Calculated properties

1. Ti<sub>2</sub>AlN MAX phase: r²SCAN energy released on reaction with solid magnesium 0.00 eV per Mg atom, first-step magnesium uptake by weight of starting material 0.0 %